Simulation summary

formula, symmetry, method, result
Cd2O8PaPu, Cmmm, DFT-r2SCAN, plutonium 6d occupation number per atom 1.6; occupied Pu 6d band centre relative to the VBM -3.58 eV; plutonium 5f occupation number per atom 4.7; occupied Pu 5f band centre relative to the VBM -1.99 eV; oxygen 2p occupation number per atom 4.6; occupied O 2p band centre relative to the VBM -2.32 eV
niobium monohydride, Cccm, DFT-r2SCAN, mean atomic volume 10.4 Å³ per atom
"R-3m HgIn(01-12) on Fm-3m Cu(110), fit 4", -, r²SCAN+rVV10, interface separation energy 2.22 J/m²; shortest nearest-neighbor distance across the interface 2.63 Å; contact potential difference V_CPD -0.510 eV
IrPtTi4, P4/mmm, DFT-r2SCAN, crystallographic density Dx 10.31 g/cm^3; mean nearest-neighbour (NN) spacing 2.704 Å; lattice constant a 3.095 Å; c lattice constant 9.738 Å; average Pt-site bond length (8 nearest neighbors) 2.715 Å